According to DFT (r2SCAN), the (101̄) surface of dolerophanite (copper oxysulfate) (terminated by O over O and Cu) has an occupied surface-state energy relative to the VBM of 0.15 eV and an isotropic part of the surface stress tensor (positive for tension) of 0.5 N/m. At the HSE06 with spin–orbit coupling level, electrons in BiSe2 (space group C2/m) shows a max. power factor/τ (Seebeck magnitude ≥ 100 μV/K, T = 300 K) of 2.9 ×10¹⁰ W/(m K² s). According to DFT (r2SCAN), TaVRh6 (space group P4/mmm) (remark: metallic, and in good metals electrons carry most of the heat) has an electronic heat conductivity λe at 300 K by the Wiedemann–Franz–Lorenz law of 71 W/(m·K), a B/G ratio of 1.71, a compressional wave velocity of 6.32 km/s, a transverse sound velocity of 3.62 km/s, an average sound speed v_avg of 4.02 km/s, a θD of 498 K and a minimum phonon thermal conductivity of 1.3 W/(m·K). According to DFT (r2SCAN), trigonal Cd₂F₉Fr₃K (space group P3̄m1, #164) has a magnetic transition temperature (MFA) of 204 K, a Curie–Weiss temperature of 201 K and a magnon band width of 1550 meV.